Calculated properties

Calculations on Li5Nb4SbF30 (P3) with r2SCAN+rVV10 yield a total spin moment per formula unit of 0.00 μB.